According to HSE06 + spin-orbit coupling, Li3YBi2 in P-3m1 has an intrinsic Seebeck coefficient at 300 K with DOS scattering of 43 μV K⁻¹, an intrinsic Seebeck coefficient at 600 K with DOS scattering of 70 μV K⁻¹ and an intrinsic Seebeck coefficient at 900 K with DOS scattering of 68 μV K⁻¹.
At the HSE06 + spin-orbit coupling level, rhombohedral CdGaSbS in R3m shows an intrinsic Seebeck coefficient at 600 K with DOS scattering of -431 μV K⁻¹ and an intrinsic Seebeck coefficient at 900 K with DOS scattering of -322 μV K⁻¹.
At the r2SCAN + spin-orbit coupling level, orthorhombic Na2AgAs in Cmcm (remark: The undoped crystal's own electrons and holes change the coefficient by 10 μV/K or more up to 10¹⁸ per cm³ at 900 K, and the second set's often at heavier doping and lower temperature too. Those values hang on the gap, and on giving electrons and holes the same relaxation time. r2SCAN usually makes a gap too narrow. HSE06 gives these bands a gap of 1.22 eV) shows an intrinsic Seebeck coefficient at 600 K with DOS scattering of -708 μV K⁻¹ and an intrinsic Seebeck coefficient at 900 K with DOS scattering of -510 μV K⁻¹.
According to r2SCAN + spin-orbit coupling, rhombohedral Sb2TeS2 in R3m (remark: The undoped crystal's own electrons and holes change the coefficient by 10 μV/K or more up to 10¹⁸ per cm³ at 600 K and up to 10¹⁹ at 900 K, and the second set's often at heavier doping and lower temperature too. Those values hang on the gap, and on giving electrons and holes the same relaxation time. r2SCAN usually makes a gap too narrow. HSE06 gives these bands a gap of 0.70 eV) has an intrinsic Seebeck coefficient at 600 K with DOS scattering of -257 μV K⁻¹ and an intrinsic Seebeck coefficient at 900 K with DOS scattering of -227 μV K⁻¹.
At the HSE06 + spin-orbit coupling level, CsCl-type TiFe shows an intrinsic Seebeck coefficient at 300 K with DOS scattering of 2 μV K⁻¹, an intrinsic Seebeck coefficient at 600 K with DOS scattering of 5 μV K⁻¹ and an intrinsic Seebeck coefficient at 900 K with DOS scattering of 11 μV K⁻¹.
At the r2SCAN + spin-orbit coupling level, BiCuSCl2 in Cmcm (remark: The undoped crystal's own electrons and holes change the coefficient by 10 μV/K or more up to 10¹⁹ per cm³ at 600 K and up to 10²⁰ at 900 K, and the second set's often at heavier doping and lower temperature too. Those values, of which some even have their sign reversed, hang on the gap, and on giving electrons and holes the same relaxation time. r2SCAN usually makes a gap too narrow. HSE06 gives these bands a gap of 1.26 eV) shows an intrinsic Seebeck coefficient at 300 K with DOS scattering of -684 μV K⁻¹, an intrinsic Seebeck coefficient at 600 K with DOS scattering of -379 μV K⁻¹ and an intrinsic Seebeck coefficient at 900 K with DOS scattering of -266 μV K⁻¹.
At the r2SCAN + spin-orbit coupling level, SrB6 in Pm-3m (remark: The undoped crystal's own electrons and holes change the coefficient by 10 μV/K or more up to 10¹⁹ per cm³ at 300 K, up to 10²⁰ at 600 K and up to 10²⁰ at 900 K, and the second set's often at heavier doping and lower temperature too. Those values hang on the gap, and on giving electrons and holes the same relaxation time. r2SCAN usually makes a gap too narrow. HSE06 gives these bands a gap of 0.41 eV) shows an intrinsic Seebeck coefficient at 300 K with DOS scattering of -60 μV K⁻¹, an intrinsic Seebeck coefficient at 600 K with DOS scattering of -66 μV K⁻¹ and an intrinsic Seebeck coefficient at 900 K with DOS scattering of -74 μV K⁻¹.
At the HSE06 + spin-orbit coupling level, Ru2SbAs3 in Pm shows an intrinsic Seebeck coefficient at 300 K with DOS scattering of 742 μV K⁻¹, an intrinsic Seebeck coefficient at 600 K with DOS scattering of 307 μV K⁻¹ and an intrinsic Seebeck coefficient at 900 K with DOS scattering of 139 μV K⁻¹.